Computed values

- Mg₂BiH [Pnma, No. 62]: r²SCAN minimum magnesium–hydrogen bond distance d_min 1.90 angstrom, minimum magnesium–bismuth bond distance d_min 2.95 angstrom
- NaMnFeS₃ [P2₁/m, No. 11]: r²SCAN minimum iron–sulfur bond distance d_min 2.26 angstrom, minimum manganese–sulfur bond distance d_min 2.41 angstrom, minimum sodium–sulfur bond distance d_min 2.81 angstrom
- Ba₄CoNbO₈ [Cmmm, No. 65]: r2SCAN+U minimum cobalt–oxygen bond distance d_min 1.93 angstrom, minimum niobium–oxygen bond distance d_min 1.98 angstrom, minimum barium–oxygen bond distance d_min 2.68 angstrom
- La₄Co₃FeO₁₂ [P1̄, No. 2]: r2SCAN+U minimum cobalt–oxygen bond distance d_min 1.91 angstrom, minimum iron–oxygen bond distance d_min 1.97 angstrom, minimum lanthanum–oxygen bond distance d_min 2.39 angstrom